DFT results

compound; space group; system; method; Sommerfeld coefficient [mJ/(mol K²)]; measured
PrNi5; P6/mmm; -; PBEsol+DMFT; 37.008; Sommerfeld coefficient 40.02 mJ/(mol K²) (hexagonal)
Ca2CrP3; P-1; biaxially strained by -1% in the (001) plane; PBEsol+DMFT; 7.734; -
Mn2MoN; P-6m2; -; PBEsol+DMFT; 25.012; -
B2 NiAl; Pm-3m; shear strain of +3% between the [110] and [001] directions; PBEsol+DMFT; 2.004; -
VCr2; Fd-3m; -; PBEsol+DMFT; 14.784; -
La2NiLiSn4; Amm2; -; PBEsol+DMFT; 7.952; -
BaPd3Ga2; P6/mmm; -; PBEsol+DMFT; 3.222; -
CrV2WN4; P-6m2; -; PBEsol+DMFT; 16.720; -